| crystal | space group | system | method | remark | result |
|---|---|---|---|---|---|
| spinel MgSc₂S₄ | - | n-type carriers | HSE06 + spin-orbit coupling | - | (S²σ/τ)_max at T = 300 K subject to abs(S) ≥ 100 μV/K 3.1 ×10¹⁰ W/(m K² s); (S²σ/τ)_max at T = 600 K subject to abs(S) ≥ 100 μV/K 26 ×10¹⁰ W/(m K² s) |
| CaTiO₃ | Imma | n-type carriers | HSE06 + spin-orbit coupling | - | (S²σ/τ)_max at T = 300 K 22 ×10¹⁰ W/(m K² s); (S²σ/τ)_max at T = 600 K 63 ×10¹⁰ W/(m K² s); (S²σ/τ)_max at T = 900 K 100 ×10¹⁰ W/(m K² s) |
| MgSnN2 | Pna21 | electrons | HSE06 + spin-orbit coupling | - | (S²σ/τ)_max at T = 300 K 1.8 ×10¹⁰ W/(m K² s); (S²σ/τ)_max at T = 600 K 5.0 ×10¹⁰ W/(m K² s); (S²σ/τ)_max at T = 900 K 9.0 ×10¹⁰ W/(m K² s) |
| 2H-AlN | - | n-type carriers | r2SCAN + spin-orbit coupling | - | (S²σ/τ)_max at T = 900 K subject to abs(S) ≥ 100 μV/K 12 ×10¹⁰ W/(m K² s) |
| AlF₃ | Cmcm | free holes | HSE06 + spin-orbit coupling | - | (S²σ/τ)_max at T = 300 K 14 ×10¹⁰ W/(m K² s); (S²σ/τ)_max at T = 600 K 25 ×10¹⁰ W/(m K² s); (S²σ/τ)_max at T = 900 K 28 ×10¹⁰ W/(m K² s) |
| BaH2 | Pnma | holes | r2SCAN + spin-orbit coupling | - | (S²σ/τ)_max at T = 300 K 9.5 ×10¹⁰ W/(m K² s); (S²σ/τ)_max at T = 600 K 21 ×10¹⁰ W/(m K² s); (S²σ/τ)_max at T = 900 K 30 ×10¹⁰ W/(m K² s) |
| In₅GaF₈ | I4̄ | n-type carriers | r2SCAN + spin-orbit coupling | - | (S²σ/τ)_max at T = 300 K 11 ×10¹⁰ W/(m K² s); (S²σ/τ)_max at T = 600 K 24 ×10¹⁰ W/(m K² s); (S²σ/τ)_max at T = 900 K 28 ×10¹⁰ W/(m K² s) |
| BiCuOS | P4/nmm | n-type carriers | r2SCAN + spin-orbit coupling | The undoped crystal's own electrons and holes change the coefficient by 10 μV/K or more up to 10¹⁹ per cm³ at 600 K and up to 10¹⁹ at 900 K, and the second set's often at heavier doping and lower temperature too. Those values hang on the gap, and on giving electrons and holes the same relaxation time. r2SCAN usually makes a gap too narrow. HSE06 gives these bands a gap of 0.97 eV | (S²σ/τ)_max at T = 300 K subject to abs(S) ≥ 100 μV/K 2.0 ×10¹⁰ W/(m K² s); (S²σ/τ)_max at T = 600 K subject to abs(S) ≥ 100 μV/K 14 ×10¹⁰ W/(m K² s) |
| PbZnF₆ | R3̄ | free holes | HSE06 + spin-orbit coupling | - | (S²σ/τ)_max at T = 300 K 38 ×10¹⁰ W/(m K² s); (S²σ/τ)_max at T = 600 K 59 ×10¹⁰ W/(m K² s); (S²σ/τ)_max at T = 900 K 64 ×10¹⁰ W/(m K² s) |
| BaAg₂GeS₄ | I4̄2m | n-type carriers | HSE06 + spin-orbit coupling | - | (S²σ/τ)_max at T = 300 K 2.0 ×10¹⁰ W/(m K² s); (S²σ/τ)_max at T = 600 K 5.6 ×10¹⁰ W/(m K² s); (S²σ/τ)_max at T = 900 K 12 ×10¹⁰ W/(m K² s) |
| Ti₃SnO₇ | P2₁/m | free holes | r2SCAN + spin-orbit coupling | - | (S²σ/τ)_max at T = 300 K 12 ×10¹⁰ W/(m K² s); (S²σ/τ)_max at T = 600 K 18 ×10¹⁰ W/(m K² s); (S²σ/τ)_max at T = 900 K 20 ×10¹⁰ W/(m K² s) |
| Ca₃CoScO₆ | R3̄c | n-type carriers | r2SCAN+U + spin-orbit coupling | The electrons are so heavy that they may hop rather than move in bands, which the calculation assumes | (S²σ/τ)_max at T = 300 K 20 ×10¹⁰ W/(m K² s); (S²σ/τ)_max at T = 600 K 21 ×10¹⁰ W/(m K² s); (S²σ/τ)_max at T = 900 K 18 ×10¹⁰ W/(m K² s) |
| BiP₃O₉ | C222₁ | free holes | r2SCAN + spin-orbit coupling | The holes are so heavy that they may hop rather than move in bands, which the calculation assumes | (S²σ/τ)_max at T = 300 K 14 ×10¹⁰ W/(m K² s); (S²σ/τ)_max at T = 600 K 12 ×10¹⁰ W/(m K² s); (S²σ/τ)_max at T = 900 K 11 ×10¹⁰ W/(m K² s) |
| MgTi₂O₂(PO₄)₂ | P2₁/c | free holes | HSE06 + spin-orbit coupling | - | (S²σ/τ)_max at T = 300 K 17 ×10¹⁰ W/(m K² s); (S²σ/τ)_max at T = 600 K 25 ×10¹⁰ W/(m K² s); (S²σ/τ)_max at T = 900 K 26 ×10¹⁰ W/(m K² s) |
| wurtzite BeSe | - | free holes | HSE06 + spin-orbit coupling | - | (S²σ/τ)_max at T = 300 K 5.0 ×10¹⁰ W/(m K² s); (S²σ/τ)_max at T = 600 K 16 ×10¹⁰ W/(m K² s); (S²σ/τ)_max at T = 900 K 31 ×10¹⁰ W/(m K² s) |
| marcasite-type RuTe2 | Pnnm | electrons | r2SCAN + spin-orbit coupling | The undoped crystal's own electrons and holes change the coefficient by 10 μV/K or more up to 10¹⁹ per cm³ at 600 K and up to 10¹⁹ at 900 K, and the second set's often at heavier doping and lower temperature too. Those values, of which some even have their sign reversed, hang on the gap, and on giving electrons and holes the same relaxation time. r2SCAN usually makes a gap too narrow. HSE06 gives these bands a gap of 0.97 eV | (S²σ/τ)_max at T = 300 K subject to abs(S) ≥ 100 μV/K 11 ×10¹⁰ W/(m K² s) |
| Rb2LiAsO4 | Cmc21 | electrons | HSE06 + spin-orbit coupling | - | (S²σ/τ)_max at T = 300 K 2.8 ×10¹⁰ W/(m K² s); (S²σ/τ)_max at T = 600 K 7.7 ×10¹⁰ W/(m K² s); (S²σ/τ)_max at T = 900 K 14 ×10¹⁰ W/(m K² s) |
| GaAl₂Te₃ | C2/m | n-type carriers | HSE06 + spin-orbit coupling | - | (S²σ/τ)_max at T = 300 K 17 ×10¹⁰ W/(m K² s); (S²σ/τ)_max at T = 600 K 47 ×10¹⁰ W/(m K² s); (S²σ/τ)_max at T = 900 K 75 ×10¹⁰ W/(m K² s) |
| Ba2Sc2O5 | P4/mmm | holes | r2SCAN + spin-orbit coupling | - | (S²σ/τ)_max at T = 300 K subject to abs(S) ≥ 100 μV/K 9.0 ×10¹⁰ W/(m K² s) |
| SrGa2SiO6 | C2/c | holes | HSE06 + spin-orbit coupling | - | (S²σ/τ)_max at T = 300 K 6.2 ×10¹⁰ W/(m K² s); (S²σ/τ)_max at T = 600 K 11 ×10¹⁰ W/(m K² s); (S²σ/τ)_max at T = 900 K 13 ×10¹⁰ W/(m K² s) |
| Janus SnSeS | P3m1 | n-type carriers | HSE06 + spin-orbit coupling | - | (S²σ/τ)_max at T = 300 K 19 ×10¹⁰ W/(m K² s); (S²σ/τ)_max at T = 600 K 46 ×10¹⁰ W/(m K² s); (S²σ/τ)_max at T = 900 K 75 ×10¹⁰ W/(m K² s) |
| Ca₂BiVO₆ | Cmc2₁ | n-type carriers | r2SCAN + spin-orbit coupling | The electrons are so heavy that they may hop rather than move in bands, which the calculation assumes | (S²σ/τ)_max at T = 300 K 6.9 ×10¹⁰ W/(m K² s); (S²σ/τ)_max at T = 600 K 6.5 ×10¹⁰ W/(m K² s); (S²σ/τ)_max at T = 900 K 5.6 ×10¹⁰ W/(m K² s) |
| SrAg₂SiSe₄ | I222 | n-type carriers | HSE06 + spin-orbit coupling | - | (S²σ/τ)_max at T = 300 K 2.0 ×10¹⁰ W/(m K² s); (S²σ/τ)_max at T = 600 K 9.4 ×10¹⁰ W/(m K² s); (S²σ/τ)_max at T = 900 K 21 ×10¹⁰ W/(m K² s) |
| trigonal K₃Na(SeO₄)₂ | - | n-type carriers | r2SCAN + spin-orbit coupling | - | (S²σ/τ)_max at T = 300 K 3.1 ×10¹⁰ W/(m K² s); (S²σ/τ)_max at T = 600 K 8.4 ×10¹⁰ W/(m K² s); (S²σ/τ)_max at T = 900 K 15 ×10¹⁰ W/(m K² s) |